compound	symmetry	method	result
BiPtI	#166	r2SCAN+rVV10	volume of the conventional unit cell (hexagonal axes, 18 atoms) 520.2 Å³
rhombohedral moly disulfide	-	vdW-DF2	volume of the conventional unit cell (hexagonal axes) 181.9 Å³; number of formula units Z 3
L12 PtNi<sub>3</sub>	#221	CHGNet 0.3.0 (machine-learned potential)	volume of the conventional unit cell (Z = 1) 48.49 Å³
Zn<sub>4</sub>HfSnO<sub>8</sub>	#10	r2SCAN	volume of the conventional unit cell 162.9 Å³; number of atoms in the cell 14
rock-salt LaSe	Fm-3m	CHGNet 0.3.0 (machine-learned potential)	volume of the conventional unit cell 228.4 Å³; number of atoms in the cell 8
Al<sub>3</sub>V<sub>3</sub>N<sub>8</sub>	#6	SevenNet-l3i5 (machine-learned potential)	volume of the conventional unit cell 169.4 Å³; number of formula units Z 1
Y<sub>2</sub>InGaO<sub>6</sub>	#187	PBE	volume of the conventional unit cell 136.5 Å³; number of formula units Z 1
PuSe	Fm-3m	rVV10	volume of the conventional unit cell 210.6 Å³; number of atoms in the cell 8
RuRhGaGe	#216	PBEsol	volume of the conventional unit cell 216.2 Å³; number of atoms in the cell 16; volume per atom 13.51 Å³
Cs3AuHCl	P21/m	r2SCAN+rVV10	volume of the conventional unit cell (Z = 2) 474.1 Å³
Sn2PtSe6	C2/m	r2SCAN+rVV10	volume of the conventional unit cell 444.9 Å³; number of atoms in the cell 18
Hf<sub>3</sub>PdCoCuAl<sub>3</sub>	#174	BEEF-vdW	volume of the conventional unit cell (Z = 1) 148.7 Å³
BiPtSe	R3m	r2SCAN+D4	volume of the conventional unit cell (hexagonal axes, 9 atoms) 235.2 Å³
ordered Zr<sub>0.5</sub>Ti<sub>0.5</sub>O<sub>2</sub>	#51	PET-OMAD-S (machine-learned potential)	volume of the conventional unit cell (12 atoms) 152.6 Å³
Na<sub>2</sub>CdCl<sub>4</sub>	#55	PBEsol	volume of the conventional unit cell 323.8 Å³; number of atoms in the cell 14
BaCu<sub>2</sub>S<sub>3</sub>	#71	r2SCAN	volume of the conventional unit cell (Z = 2) 242.8 Å³